Calculated properties

Formula & Symmetry & Functional & Hole effective mass at 12° from [10−1] [mₑ] & Hole effective mass at 4° from [101] [mₑ] & Hole mass along the b-axis [mₑ] \\
\hline
monoclinic C$_{3}$H$_{8}$S$_{2}$ & P2$_{1}$/c & r2SCAN+rVV10 & 1.7 & 4.7 & 14 \\